r2SCAN meta-GGA predicts that Cl_{i} in dinickel boride (I4/mcm) (remark: with the framework broken) has a binding energy E_b of one inserted Cl atom of -7.19 eV.